## ordered Hg$_{0.5}$Mg$_{0.5}$Se$_{0.5}$Te$_{0.5}$ (No. 160)
MACE-MPA-0+D3(BJ) (machine-learned potential) results
unit cell volume (hexagonal axes): 370.6 Å³
number of atoms in the cell: 12
volume per atom: 30.89 Å³

## LiY$_{2}$PS$_{2}$ (No. 164)
r²SCAN+rVV10 results
unit cell volume (Z = 1): 126.5 Å³

## ordered InP$_{0.2}$As$_{0.8}$ (No. 139)
r²SCAN-L results
unit cell volume (20 atoms): 456.1 Å³

## Nb$_{2}$Mo$_{2}$MnBeAlSi (No. 127)
DFT-r2SCAN results
unit cell volume (32 atoms): 461.8 Å³

## CaLaPd$_{4}$Ge$_{4}$ (No. 12)
PET-OMat-S (machine-learned potential) results
unit cell volume (20 atoms): 391.9 Å³
volume per atom: 19.60 Å³

## BaGaF5 (C2/c)
DFT-HSE06 results
unit cell volume: 492.4 Å³
number of atoms in the cell: 28

## Na$_{2}$Sn$_{2}$Ge$_{2}$O$_{7}$ (No. 147)
DFT-r2SCAN results
unit cell volume (13 atoms): 194.3 Å³
volume per atom: 14.95 Å³

## Pt5AlGe (P4/mmm)
DFT-r2SCAN results
unit cell volume (7 atoms): 108.8 Å³
volume per atom: 15.54 Å³

## MgCd$_{2}$Se$_{2}$Te (No. 8)
DFT-PBEsol results
unit cell volume: 352.9 Å³
number of formula units Z: 2

## LuGe3O6H3 (R3m)
DFT-r2SCAN results
unit cell volume (hexagonal axes): 564.8 Å³
number of formula units Z: 3

## HfNbTa$_{6}$C$_{4}$ (No. 8)
DFT-PBEsol results
unit cell volume: 333.4 Å³
number of formula units Z: 2

## YVS$_{4}$ (No. 88)
DFT-r2SCAN results
unit cell volume: 522.1 Å³
number of atoms in the cell: 24
volume per atom: 21.75 Å³

## KCeGeSe4 (P21)
DFT-r2SCAN results
unit cell volume (14 atoms): 423.2 Å³

## CaCr2(P2O7)2 (P1)
r²SCAN+U results
unit cell volume (Z = 1): 246.3 Å³

## PtAsS (P213)
DFT-r2SCAN results
unit cell volume (12 atoms): 214.6 Å³

## LaAgW2O8 (I-4)
DFT-HSE06 results
unit cell volume: 342.3 Å³
number of formula units Z: 2

## Yb$_{6}$Cu$_{16}$Al$_{7}$ (No. 225)
DFT-r2SCAN results
unit cell volume: 1825 Å³
number of atoms in the cell: 116

## Ti$_{2}$Nb$_{2}$Si$_{3}$Pd (No. 47)
DFT-PBEsol results
unit cell volume: 118.4 Å³
number of formula units Z: 1
volume per atom: 14.80 Å³

## B20 manganese silicide (No. 198)
optB86b-vdW results
unit cell volume: 91.28 Å³
number of atoms in the cell: 8

## InGa$_{2}$BNP$_{3}$ (No. 1)
DFT-r2SCAN results
unit cell volume (8 atoms): 132.5 Å³
volume per atom: 16.56 Å³

## Cr$_{4}$Ga$_{13}$Si$_{4}$ (No. 216)
DFT-PBE results
unit cell volume: 1333 Å³
number of atoms in the cell: 84
volume per atom: 15.87 Å³

## cobalt phosphoselenide (CoPSe) (No. 61)
DFT-PBEsol results
unit cell volume: 341.8 Å³
number of formula units Z: 8

## Si3CSn2 (Imm2)
PET-OMAD-S (machine-learned potential) results
unit cell volume: 244.1 Å³
number of formula units Z: 2

## UPdCu4 (F-43m)
MACE-MPA-0 (machine-learned potential) results
unit cell volume: 354.7 Å³
number of atoms in the cell: 24

## Cs$_{4}$Hg$_{2}$AsSb (No. 38)
PET-OMat-S (machine-learned potential) results
unit cell volume: 747.6 Å³
number of formula units Z: 2

## SrMgSi (No. 216)
DFT-PBEsol results
unit cell volume (12 atoms): 333.6 Å³

## ordered In$_{0.5}$Ga$_{0.5}$S$_{0.5}$Se$_{0.5}$ (No. 160)
r²SCAN+D3(BJ) results
unit cell volume (hexagonal axes): 302.5 Å³
number of atoms in the cell: 12

## MoTc$_{2}$Be (No. 225)
DFT-r2SCAN results
unit cell volume (Z = 4): 214.4 Å³
volume per atom: 13.40 Å³

## HgGaSbTe (No. 31)
r²SCAN+rVV10 results
unit cell volume: 250.4 Å³
number of atoms in the cell: 8
volume per atom: 31.30 Å³

## ZrPdSn (P63/mmc)
DFT-PBEsol results
unit cell volume: 112.7 Å³
number of formula units Z: 2

## ordered Ba$_{0.5}$Ca$_{0.5}$WO$_{4}$ (No. 12)
DFT-HSE06 results
unit cell volume (24 atoms): 463.7 Å³

## UAsS (No. 129)
rVV10 results
unit cell volume: 128.8 Å³
number of atoms in the cell: 6